Calculated properties

At the DFT (r2SCAN) level, Zr2RhGe in Pmc21, #26 shows a mean Bader charge (Zr) of 1.56 e, a mean Bader charge (Rh) of -1.68 e and a mean Bader charge (Ge) of -1.43 e.